Computed values

* CsRbMg2As2 (space group P4mm, no. 99): DFT (r2SCAN) unit-cell volume (6 atoms) 180.1 Å³
* SnTa2O6 (space group C2/c): HISS+SOC unit cell volume (36 atoms) 460.6 Å³
* Hf3Zr2In3 (space group Immm, no. 71): MACE-MPA-0 (machine-learned potential) volume of the unit cell (Z = 2) 351.2 Å³, volume per atom 21.95 Å³
* Sc3Pd2Zn3 (space group P-62m, no. 189): DFT-PBEsol unit cell volume 140.4 Å³, number of atoms in the cell 8
* Zn2VO4 (space group P4122, no. 91): r2SCAN+rVV10 conventional cell volume 292.9 Å³, number of formula units Z 4
* fergusonite lanthanum niobate (space group C2/c, no. 15): DFT (r2SCAN) (remark: doubtful) unit cell volume (Z = 4) 338.9 Å³
* CuAu3Ag2In4Sn2 (space group Fmm2, no. 42): DFT-PBEsol unit cell volume 1050 Å³, number of atoms in the cell 48, volume per atom 21.88 Å³
* LaAlS2 (space group Pm, no. 6): DFT-PBEsol unit cell volume (4 atoms) 85.60 Å³, volume per atom 21.40 Å³
* LaScC (space group Pmmn, no. 59): SG4 cell volume V (6 atoms) 133.8 Å³, volume per atom 22.30 Å³
* LaRu2Sb2 (space group Fmmm): DFT-PBEsol (remark: doubtful: it relaxed to a cell whose proportions differ from the given one's by over 8%) unit cell volume (20 atoms) 429.7 Å³
* CaAl2P2 (space group P63/mmc): DFT (r2SCAN) conventional cell volume (10 atoms) 212.9 Å³
* TiRu2Ag (space group Fm-3m): SevenNet-l3i5 (machine-learned potential) unit cell volume (16 atoms) 246.2 Å³, volume per atom 15.39 Å³